formula & space group & case & method & EA (G0W0, most stable surface) [eV] & surface G₀W₀ ionization energy (IE) of the lowest-energy facet [eV] \\
\hline
orthorhombic TiGeO4 & Cmmm & (100)-oriented surface & G0W0 from r2SCAN, with the vacuum from r2SCAN & 5.52 & 8.71 \\